Computed values

formula, space group, functional, result
HfRh6Si3P, P-6m2, the RPA on formation and cohesion (on r2SCAN's orbitals), cohesive energy by the RPA 6.01 eV per atom; formation energy by the RPA -0.83 eV per atom
CrTiAs, "P-62m, No. 189", the RPA on formation and cohesion (on r2SCAN's orbitals), cohesive energy by the RPA 4.26 eV per atom
Ba2Sb2O7, "Imma, No. 74", the RPA on formation and cohesion (on r2SCAN's orbitals), cohesive energy by the RPA 4.65 eV per atom; formation energy by the RPA -2.26 eV per atom
Ba4AsBr5, "Immm, No. 71", the RPA on formation and cohesion (on r2SCAN's orbitals), cohesive energy by the RPA 3.83 eV per atom; formation energy by the RPA -2.25 eV per atom